| Formula | Space group | Functional | Remark | Result |
|---|---|---|---|---|
| Cm₂Cl₃ | C2/m | r2SCAN+rVV10 shifted to the HSE06 gap | - | calculated offset of the absorption onset above the band gap 0.05 eV; direct optical absorption onset E_onset at 10 μm⁻¹ 1.58 eV; absorption coefficient at 589 nm from direct transitions 26 per μm; ideal solar cell efficiency for a 0.5 μm thick absorber with direct absorption only 31.3 % |
| Cs8P2S | Immm | r2SCAN+rVV10 shifted to the HSE06 gap | - | calculated offset of the absorption onset above the band gap 0.49 eV; direct optical absorption onset E_onset at 10 μm⁻¹ 2.02 eV; ideal solar cell efficiency for a 0.5 μm thick absorber with direct absorption only 20.2 % |
| K3La2CeO6 | C2/m | r2SCAN+U shifted to the HSE06 gap | - | calculated offset of the absorption onset above the band gap 0.37 eV; direct optical absorption onset E_onset at 10 μm⁻¹ 6.07 eV; absorption coefficient at 589 nm from direct transitions 0.00 per μm; ideal solar cell efficiency for a 0.5 μm thick absorber with direct absorption only 4.6 % |
| Ta₃I₇ | Cmce | r2SCAN+rVV10 shifted to the HSE06 gap | - | calculated offset of the absorption onset above the band gap 0.07 eV; direct optical absorption onset E_onset at 10 μm⁻¹ 1.43 eV; ideal solar cell efficiency for a 0.5 μm thick absorber with direct absorption only 24.6 % |
| ordered Mg₀.₅Cd₀.₅Se | Pmc2₁ | r2SCAN+rVV10 shifted to the HSE06 gap | - | calculated offset of the absorption onset above the band gap 0.05 eV; direct optical absorption onset E_onset at 10 μm⁻¹ 3.81 eV; absorption coefficient at 589 nm from direct transitions 0.00 per μm; ideal solar cell efficiency for a 0.5 μm thick absorber with direct absorption only 10.1 % |
| Mn₂KCl₆ | C2/m | r2SCAN+U+rVV10 shifted to the HSE06 gap | - | calculated offset of the absorption onset above the band gap 0.09 eV; direct optical absorption onset E_onset at 10 μm⁻¹ 0.71 eV; absorption coefficient at 589 nm from direct transitions 11 per μm; ideal solar cell efficiency for a 0.5 μm thick absorber with direct absorption only 13.8 % |
| ZnCd₂Hg₂Se₅ | I4̄m2 | r2SCAN+rVV10 shifted to the HSE06 gap | - | calculated offset of the absorption onset above the band gap 0.03 eV; direct optical absorption onset E_onset at 10 μm⁻¹ 2.05 eV; absorption coefficient at 589 nm from direct transitions 11 per μm; ideal solar cell efficiency for a 0.5 μm thick absorber with direct absorption only 24.5 % |
| Sm₃CeRb₃S₈ | R3̄m | r2SCAN+rVV10 shifted to the HSE06 gap | 4f levels left out | calculated offset of the absorption onset above the band gap 0.24 eV; direct optical absorption onset E_onset at 10 μm⁻¹ 3.11 eV; absorption coefficient at 589 nm from direct transitions 0.00 per μm; ideal solar cell efficiency for a 0.5 μm thick absorber with direct absorption only 7.7 % |
| BiAc₂Tl₃S₆ | C2/m | r2SCAN+rVV10 shifted to the HSE06 gap | - | calculated offset of the absorption onset above the band gap 0.64 eV; direct optical absorption onset E_onset at 10 μm⁻¹ 2.84 eV; absorption coefficient at 589 nm from direct transitions 0.00 per μm; ideal solar cell efficiency for a 0.5 μm thick absorber with direct absorption only 7.8 % |
| SrGa2As2 | P2/m | r2SCAN shifted to the HSE06 gap | - | calculated offset of the absorption onset above the band gap 0.37 eV; direct optical absorption onset E_onset at 10 μm⁻¹ 2.20 eV; absorption coefficient at 589 nm from direct transitions 8.0 per μm; ideal solar cell efficiency for a 0.5 μm thick absorber with direct absorption only 20.6 % |
| Tl3PaV2S6 | C2/m | r2SCAN shifted to the HSE06 gap | - | calculated offset of the absorption onset above the band gap 0.18 eV; direct optical absorption onset E_onset at 10 μm⁻¹ 1.79 eV; absorption coefficient at 589 nm from direct transitions 15 per μm; ideal solar cell efficiency for a 0.5 μm thick absorber with direct absorption only 28.0 % |
| Cs₂SbH | Pnma | r2SCAN+rVV10 shifted to the HSE06 gap | - | calculated offset of the absorption onset above the band gap 0.37 eV; direct optical absorption onset E_onset at 10 μm⁻¹ 2.53 eV; absorption coefficient at 589 nm from direct transitions 0.98 per μm; ideal solar cell efficiency for a 0.5 μm thick absorber with direct absorption only 16.8 % |